Compound  Symmetry  Theory  Result
alpha-zinc pyrophosphate  -  r2SCAN  elastic stiffness C46 -6.9 GPa
Y4N2S3  C2/m, monoclinic  r2SCAN  elastic stiffness C11 145 GPa; elastic stiffness C12 59.7 GPa; elastic stiffness C13 50.5 GPa; elastic stiffness C22 176 GPa; elastic stiffness C23 45.4 GPa; elastic stiffness C33 142 GPa
PdNi2Sc3  P4/mmm, tetragonal  r2SCAN  elastic stiffness C11 179 GPa; elastic stiffness C12 83.9 GPa; elastic stiffness C13 90.6 GPa; elastic stiffness C33 177 GPa; elastic stiffness C44 47.8 GPa; elastic stiffness C66 50.8 GPa
SnCu3Cs2F12  P21/c, monoclinic  r2SCAN  elastic stiffness C44 17.4 GPa; elastic stiffness C55 19.7 GPa; elastic stiffness C66 19.0 GPa; elastic stiffness C15 -2.2 GPa; elastic stiffness C25 -6.0 GPa; elastic stiffness C35 -8.7 GPa
Tl2PtC4N4  P21/c, monoclinic  r2SCAN  elastic stiffness C11 25.3 GPa; elastic stiffness C12 13.2 GPa; elastic stiffness C13 18.3 GPa; elastic stiffness C22 26.3 GPa; elastic stiffness C23 9.1 GPa; elastic stiffness C33 52.6 GPa
ordered SrRhGe0.5Si0.5  P4mm, tetragonal  r2SCAN+rVV10  elastic stiffness C11 132 GPa; elastic stiffness C12 47.6 GPa; elastic stiffness C13 20.2 GPa; elastic stiffness C33 27.9 GPa; elastic stiffness C44 23.6 GPa; elastic stiffness C66 71.8 GPa
manganese(II) hexafluoroarsenate  I-42d, tetragonal  r2SCAN+U  elastic stiffness C11 40.1 GPa; elastic stiffness C12 8.6 GPa; elastic stiffness C13 9.2 GPa; elastic stiffness C33 45.0 GPa; elastic stiffness C44 8.2 GPa; elastic stiffness C66 0.8 GPa
Cu2VO7As  Cm, monoclinic  r2SCAN  elastic stiffness C46 19.1 GPa
V2(PO4)3  P-1  r2SCAN+U  elastic stiffness C44 53.4 GPa; elastic stiffness C55 46.6 GPa; elastic stiffness C66 61.6 GPa; elastic stiffness C14 -15.8 GPa; elastic stiffness C15 10.4 GPa; elastic stiffness C16 4.2 GPa
Y4Bi2AsP  P2/m  r2SCAN+rVV10  elastic stiffness C44 61.9 GPa; elastic stiffness C55 61.6 GPa; elastic stiffness C66 44.5 GPa; elastic stiffness C15 -18.4 GPa; elastic stiffness C25 18.3 GPa; elastic stiffness C35 0.0 GPa
Sn3AuMg4  P4/mmm, tetragonal  r2SCAN  elastic stiffness C11 76.7 GPa; elastic stiffness C12 46.0 GPa; elastic stiffness C13 46.0 GPa; elastic stiffness C33 73.7 GPa; elastic stiffness C44 9.9 GPa; elastic stiffness C66 12.3 GPa
Ni2BaS4  P21/m, monoclinic  r2SCAN  elastic stiffness C46 -1.9 GPa
ordered CuIn0.5Al0.5Se0.5S1.5  P1, triclinic  r2SCAN  elastic stiffness C24 -0.5 GPa; elastic stiffness C25 0.3 GPa; elastic stiffness C26 1.0 GPa; elastic stiffness C34 -0.5 GPa; elastic stiffness C35 -0.8 GPa; elastic stiffness C36 0.0 GPa
C12H12Cl2CoN2  P-1, triclinic  r2SCAN+rVV10  elastic stiffness C44 6.8 GPa; elastic stiffness C55 6.8 GPa; elastic stiffness C66 7.2 GPa; elastic stiffness C14 2.5 GPa; elastic stiffness C15 0.8 GPa; elastic stiffness C16 -2.2 GPa
berthierite (FeSb2S4)  Pnma  r2SCAN  elastic stiffness C44 22.1 GPa; elastic stiffness C55 18.7 GPa; elastic stiffness C66 33.6 GPa
Na2Pr4O2Cl9  P21/m  r2SCAN  elastic stiffness C44 13.4 GPa; elastic stiffness C55 13.2 GPa; elastic stiffness C66 17.7 GPa; elastic stiffness C15 1.5 GPa; elastic stiffness C25 -0.1 GPa; elastic stiffness C35 -4.6 GPa
PtPdBa6  P-31c, trigonal  r2SCAN  elastic stiffness C11 24.3 GPa; elastic stiffness C12 8.5 GPa; elastic stiffness C13 7.5 GPa; elastic stiffness C33 31.1 GPa; elastic stiffness C44 6.5 GPa; elastic stiffness C15 -0.2 GPa
ordered Sn0.5Ge0.5Se2  P-42c, tetragonal  r2SCAN+rVV10 and r2SCAN  elastic stiffness C11 42.3 GPa; elastic stiffness C12 8.6 GPa; elastic stiffness C13 28.0 GPa; elastic stiffness C33 39.8 GPa; elastic stiffness C44 24.9 GPa; elastic stiffness C66 8.1 GPa
ScHf2Co3  P4/mmm  r2SCAN  elastic stiffness C11 254 GPa; elastic stiffness C12 81.9 GPa; elastic stiffness C13 76.5 GPa; elastic stiffness C33 246 GPa; elastic stiffness C44 76.8 GPa; elastic stiffness C66 79.6 GPa
Al3Pd2NiSc3  P-62m, hexagonal  r2SCAN  elastic stiffness C11 158 GPa; elastic stiffness C12 91.9 GPa; elastic stiffness C13 111 GPa; elastic stiffness C33 120 GPa; elastic stiffness C44 63.4 GPa
LiNb10O18  P21/c  r2SCAN  elastic stiffness C11 318 GPa; elastic stiffness C12 132 GPa; elastic stiffness C13 127 GPa; elastic stiffness C22 192 GPa; elastic stiffness C23 133 GPa; elastic stiffness C33 288 GPa
LiCrW2O8  C2/c  r2SCAN+U  elastic stiffness C44 82.3 GPa; elastic stiffness C55 80.4 GPa; elastic stiffness C66 58.2 GPa; elastic stiffness C15 10.3 GPa; elastic stiffness C25 0.7 GPa; elastic stiffness C35 23.5 GPa
La2YP2  P4/mbm  r2SCAN+rVV10  elastic stiffness C11 127 GPa; elastic stiffness C12 57.5 GPa; elastic stiffness C13 43.1 GPa; elastic stiffness C33 129 GPa; elastic stiffness C44 45.2 GPa; elastic stiffness C66 44.1 GPa
GaZr2Ge3  Amm2, orthorhombic  r2SCAN  elastic stiffness C11 232 GPa; elastic stiffness C12 93.8 GPa; elastic stiffness C13 66.6 GPa; elastic stiffness C22 220 GPa; elastic stiffness C23 62.1 GPa; elastic stiffness C33 171 GPa
Zr2Ru5AlB2  P4/mbm  r2SCAN  elastic stiffness C11 400 GPa; elastic stiffness C12 181 GPa; elastic stiffness C13 143 GPa; elastic stiffness C33 438 GPa; elastic stiffness C44 119 GPa; elastic stiffness C66 137 GPa
Pt2Sc2La2O  I4/mmm, tetragonal  r2SCAN  elastic stiffness C11 135 GPa; elastic stiffness C12 90.5 GPa; elastic stiffness C13 86.8 GPa; elastic stiffness C33 118 GPa; elastic stiffness C44 28.9 GPa; elastic stiffness C66 42.3 GPa
MnSrSbF  P4/nmm, tetragonal  r2SCAN  elastic stiffness C11 100 GPa; elastic stiffness C12 22.1 GPa; elastic stiffness C13 36.0 GPa; elastic stiffness C33 64.4 GPa; elastic stiffness C44 33.7 GPa; elastic stiffness C66 25.7 GPa
VTaTe3  C2/m, monoclinic  r2SCAN+rVV10  elastic stiffness C44 43.0 GPa; elastic stiffness C55 3.3 GPa; elastic stiffness C66 16.9 GPa; elastic stiffness C15 2.3 GPa; elastic stiffness C25 3.1 GPa; elastic stiffness C35 -3.7 GPa
Ga3AsSe3  Cm, monoclinic  r2SCAN+rVV10  elastic stiffness C46 5.5 GPa
LaBa5Se6  C2/m, monoclinic  r2SCAN+rVV10  elastic stiffness C11 78.0 GPa; elastic stiffness C12 24.2 GPa; elastic stiffness C13 34.1 GPa; elastic stiffness C22 78.3 GPa; elastic stiffness C23 34.1 GPa; elastic stiffness C33 68.0 GPa
AuNi9Nb2  P4/mmm, tetragonal  r2SCAN  elastic stiffness C11 309 GPa; elastic stiffness C12 174 GPa; elastic stiffness C13 171 GPa; elastic stiffness C33 304 GPa; elastic stiffness C44 114 GPa; elastic stiffness C66 123 GPa
Hf7N8  P-1, triclinic  r2SCAN  elastic stiffness C11 467 GPa; elastic stiffness C12 136 GPa; elastic stiffness C13 142 GPa; elastic stiffness C22 490 GPa; elastic stiffness C23 131 GPa; elastic stiffness C33 477 GPa